Calculations on TlInICl (space group R3m) with r²SCAN+rVV10 yield an effective hole mass parallel to the ab plane of 0.48 m₀ and a hole mass parallel to the c-axis of 0.21 m₀.

Calculations on OsOCl<sub>3</sub> (space group P4<sub>2</sub>/mnm) with r²SCAN+rVV10 yield an effective hole mass parallel to the ab plane of 33 m₀ and a hole mass parallel to the c-axis of 0.41 m₀.